Computed values

Crystal; Symmetry; expt.; Theory; Remark; Formation energy per atom [eV/atom]
KInBr4 (potassium tetrabromoindate); Pnna; -; HSE06+D3; -; -1.31
Cd2S2TeZn; P3m1; -; r2SCAN+rVV10; doubtful: it includes the strain energy of another functional's geometry; -0.65
CrNa6O8; P31m; -; r2SCAN; -; -1.57
CsNp2Rb3Te6; C2/m; -; r2SCAN+rVV10; -; -1.22
IrSiS; P21/c; -; r2SCAN; -; -0.72
Mn3Ni2RhP3; Amm2; -; r2SCAN; -; -0.66
ordered NaI0.2Cl0.8; I4/m; -; r2SCAN+rVV10; -; -1.98
Ba5Sn2Te2; Cmce; -; r2SCAN+rVV10; -; -1.42
Cu2Zn3O4; Pca21; -; r2SCAN; -; -1.22
orthorhombic yttrium indium oxide; -; -; HSE06; -; -2.62
Bi2Sn2TiZr; P4mm; -; HSE06; -; -0.28
Cd2GeInSr; I4mm; -; r2SCAN; -; -0.39
AgAlPdZn; F-43m; -; r2SCAN; -; -0.40
CeFeGa2; Cmcm; -; PET-OMat-S (machine-learned potential); -; -0.36
Hg2InRbTe4; I222; -; HSE06; -; -0.54
Pb2O3 (lead sesquioxide); R-3c; Pb2O3 (P21/c): formation enthalpy -491.7 kJ/mol (298 K); r2SCAN; -; -0.91
S2Se3Sn6Te; P2/m; -; LDA; doubtful: it includes the strain energy of another functional's geometry; -0.41
C7H4O2ClF; P-1; -; r2SCAN+rVV10; -; -0.45
B4C; Cm; B4C (R-3m): formation enthalpy -17.1 kcal/mol (298 K); r2SCAN; -; -0.13
FeLa3Sn; Pm-3m; -; r2SCAN; -; -0.34
AmI6Mn; C2/m; -; r2SCAN+U+rVV10; -; -0.90
RuScTa; Cmcm; -; r2SCAN; -; -0.42
Br2CaO6; C2/c; Br2CaO6 (phase not stated): formation enthalpy -171.8 kcal/mol; TPSS; doubtful: it includes the strain energy of another functional's geometry; -0.60
CsLiPuCl6; P-31c; -; r2SCAN+rVV10; -; -2.20
C10H8I4N2Pd; P2_1/c; -; r2SCAN+rVV10; -; 0.02
CuI2 (cupric iodide); P4_2/nmc; -; r2SCAN+rVV10; -; -0.14
GeMn3O6; R3; -; HSE06; -; -1.83
As2Cl12Cs4Mn; R-3m; -; r2SCAN+U+rVV10; -; -1.65
Ag2CuSn; P3m1; -; PET-OMat-S (machine-learned potential); -; 0.14
BaMn2P2; I4/mmm; -; PBE+D3; -; -0.85
Mg4Si; I4/m; -; r2SCAN; -; 0.07
NdOI; P4/nmm; -; MACE-MPA-0 (machine-learned potential); doubtful: it includes the strain energy of another functional's geometry; -2.85